First-principles data

## MoRe5Ti4 in P4/mmm, no. 123
DFT (r2SCAN) results
E_form: -0.40 eV per atom